Simulation summary

formula & space group & functional & mean interatomic distance between chlorine and its 3 nearest neighbouring atoms [Å] \\
\hline
KNaTeBrCl$_{5}$ & P1 & r2SCAN & 2.832 \\